Computed values

Calculations on Ta6Co7 (R-3m) with r2SCAN yield a cell volume (hexagonal axes, Z = 3) of 522.9 Å³ and a volume per atom of 13.41 Å³.
Calculations on GaAl₂As₃ (P3m1) with GFN1-xTB (tight binding) yield a volume of the conventional unit cell of 269.0 Å³ and a number of atoms in the cell of 12.